| Crystal | Space group | Method | Shear modulus (VRH average) [GPa] | Polycrystalline Young's modulus (Hill) [GPa] | Elastic stiffness c11 [GPa] | Elastic stiffness c12 [GPa] | Elastic stiffness c13 [GPa] | Elastic stiffness c33 [GPa] |
|---|---|---|---|---|---|---|---|---|
| K2TeBr4 | I4/mmm | HSE06 | 4.73 | 12.15 | 24.09 | 4.76 | 3.20 | 16.21 |
| CuAg2Co | R3m | EAM (force field) | 40.35 | 109.4 | 193.0 | 96.92 | 86.54 | 207.9 |